We ran r2SCAN+rVV10 on Cd3In2Te6 [C2] and found that its volumetric mass density is 5.76 g/cm^3, its E_hull (compound itself excluded from the hull) is 8 meV atom⁻¹ and its cohesive energy Ec is 2.69 eV per atom.
We ran DFT-HSE06 on C5H5BrN2 [P2_1/c] and found that its theoretical VBM–CBM gap is 4.1 eV.
When Al2Se3 (aluminum selenide) [Cc] is calculated with r2SCAN and r2SCAN+rVV10 (remark: signs depend on the cell's orientation), the linear EO (Pockels) coefficient r33 is -3.43 pm/V, the linear EO (Pockels) coefficient r21 is -1.90 pm/V, the linear EO (Pockels) coefficient r62 is -1.81 pm/V, the linear EO (Pockels) coefficient r23 is 1.78 pm/V, the linear EO (Pockels) coefficient r11 is 1.50 pm/V and the linear EO (Pockels) coefficient r42 is 1.27 pm/V.
When La2CrSbO7 [Imma] (absolute temperature 300 K) is calculated with r2SCAN+U, the third-order force as a percentage of the second-order force for classical thermal displacements is 14, the percentage contribution of four-phonon processes to the scattering of heat-carrying phonons is 12 and the percent of lattice heat conduction due to interband phonon tunneling is 10.